Computed values

LDA predicts that Ag3Zn6GaB2O12 (space group I222) (remark: doubtful: it includes the strain energy of another functional's geometry) has an energy of mixing from AgZn2BO4 and AgZn2GaO4 in the I-42m structure of 8.534 meV/atom.